Within r2SCAN+rVV10, Mg1 Pd1 Te2 [P4/mmm] is found to have a unit cell volume of 92.68 Å³ and a number of atoms in the cell of 4.
Au6 La2 Si1 [P-3m1] was studied in hybrid DFT (HSE06), where its unit cell volume (9 atoms) equals 192.5 Å³ and its volume per atom equals 21.39 Å³.
Within r2SCAN+rVV10, Bi1 La1 O2 [R-3m] is found to have a unit cell volume (hexagonal axes) of 1455 Å³ and a number of atoms in the cell of 72.
C6 Nb1 Si5 [P3m1] was studied in DFT (r2SCAN), where its unit cell volume (Z = 1) equals 131.8 Å³.
Within PET-OMat-S (machine-learned potential), La4 Ni3 O10 Zn1 [P-1] is found to have a unit cell volume (Z = 1) of 242.6 Å³.
Within DFT-PBEsol, Al2 Ga1 O7 P1 [Cm] is found to have a unit cell volume of 230.9 Å³ and a number of formula units Z of 2.
Within DFT-PBEsol, Cu2 Ni1 Zn1 [P4/mmm] is found to have a unit cell volume of 45.75 Å³ and a number of formula units Z of 1.
Cs1 Cu1 I3 [P63/mmc] was studied in SevenNet-l3i5 (machine-learned potential), where its unit cell volume equals 398.2 Å³ and its number of formula units Z equals 2.
Ag2 Ge1 Mg1 Te4 [I-4] was studied in DFT (r2SCAN), where its unit cell volume (Z = 2) equals 511.2 Å³.
Within DFT-PBEsol, La3 Mo2 N6 W1 [C2/m] (remark: doubtful: it relaxed to a cell whose proportions differ from the given one's by over 8%) is found to have a unit cell volume of 335.7 Å³ and a number of formula units Z of 2.
Within DFT (r2SCAN), Al1 O2 Rh1 [R-3m] is found to have a unit cell volume (hexagonal axes, Z = 3) of 120.6 Å³.
Ba1 F1 Ga1 Ge1 [P4/nmm] was studied in optB88-vdW, where its unit cell volume equals 179.3 Å³ and its number of atoms in the cell equals 8.